Computed values

We ran MACE-MPA-0 (machine-learned potential) on tetragonal CdSn$_{3}$ [I4/mmm, no. 139] and found that its cell volume (Z = 2) is 213.8 Å³. When cubic CdO [F-43m, no. 216] is calculated with PBEsol, the cell volume is 130.6 Å³, the number of atoms in the cell is 8 and the volume per atom is 16.32 Å³. When trigonal ordered CuIn$_{0.5}$Ga$_{0.5}$O$_{2}$ [P-3m1, no. 164] is calculated with PBE, the cell volume (8 atoms) is 101.9 Å³. When CuMoSe4 [P-1] is calculated with PET-OMat-S (machine-learned potential), the cell volume (Z = 2) is 254.1 Å³. We ran MACE-MPA-0+D3(BJ) (machine-learned potential) on rhombohedral CdSiN$_{2}$ [R3m, no. 160] and found that its cell volume (hexagonal axes) is 146.8 Å³, its number of formula units Z is 3 and its volume per atom is 12.24 Å³. When trigonal Mg$_{2}$GeO$_{4}$ [P-3m1, no. 164] is calculated with rigid-ion Morse (force field), the cell volume (14 atoms) is 159.6 Å³. When fcc Pt is calculated with EAM (force field), the cell volume (4 atoms) is 60.24 Å³ and the volume per atom is 15.06 Å³. When monoclinic Ge$_{5}$SiAsP$_{5}$ [Cm, no. 8] is calculated with PBE+D3(BJ), the cell volume (Z = 2) is 481.9 Å³ and the volume per atom is 20.08 Å³. When tetragonal AgCuMgGeTe$_{4}$ [I-4, no. 82] is calculated with r²SCAN+rVV10, the cell volume is 473.6 Å³ and the number of atoms in the cell is 16. When tetragonal TiIrO$_{4}$ [I-4m2, no. 119] is calculated with PBE, the cell volume is 147.4 Å³ and the number of atoms in the cell is 12. We ran HSE06 on monoclinic TaNbO$_{4}$ [C2/m, no. 12] and found that its cell volume is 323.5 Å³ and its number of formula units Z is 4. We ran PBEsol on tetragonal Cu$_{5}$Ni [P4/mmm, no. 123] and found that its cell volume (Z = 1) is 66.75 Å³. We ran PBEsol on monoclinic Pd$_{4}$AgSn [C2/m, no. 12] and found that its cell volume is 187.7 Å³ and its number of atoms in the cell is 12. When Cl [Pbca] is calculated with PET-MAD-S 1.6+D3(BJ) (machine-learned potential), the cell volume (16 atoms) is 438.0 Å³ and the volume per atom is 27.38 Å³. When Zn3S2Se [P63mc] is calculated with PBEsol, the cell volume is 243.4 Å³ and the number of formula units Z is 2. We ran PET-OMAD-S (machine-learned potential) on monoclinic HfTi$_{3}$Si$_{4}$ [P2$_{1}$/m, no. 11] and found that its cell volume is 241.6 Å³, its number of formula units Z is 2 and its volume per atom is 15.10 Å³. When orthorhombic MgPb$_{2}$Sn$_{2}$S$_{5}$ [Imm2, no. 44] is calculated with PBEsol, the cell volume (Z = 2) is 468.5 Å³ and the volume per atom is 23.42 Å³. When tetragonal CoPtGeSi [P4mm, no. 99] is calculated with PBEsol, the cell volume (4 atoms) is 53.58 Å³. When orthorhombic ZnSe [Cmc2$_{1}$, no. 36] is calculated with Stillinger-Weber (force field), the cell volume (8 atoms) is 182.2 Å³. When orthorhombic SeO$_{2}$ [P2$_{1}$2$_{1}$2$_{1}$, no. 19] is calculated with PET-OMAD-S (machine-learned potential), the cell volume (12 atoms) is 177.4 Å³ and the volume per atom is 14.78 Å³. When orthorhombic In$_{2}$GaN$_{3}$ [Imm2, no. 44] is calculated with r2SCAN, the cell volume is 168.9 Å³ and the number of formula units Z is 2. We ran MS2 on half-Heusler HfIrBi and found that its cell volume is 258.1 Å³ and its number of formula units Z is 4. We ran PBE on tetragonal CsLiPb$_{2}$Cl$_{6}$ [P4/mmm, no. 123] and found that its cell volume is 366.0 Å³, its number of formula units Z is 1 and its volume per atom is 36.60 Å³. When GeSi13 [Cm] is calculated with r2SCAN, the cell volume (Z = 2) is 567.8 Å³ and the volume per atom is 20.28 Å³.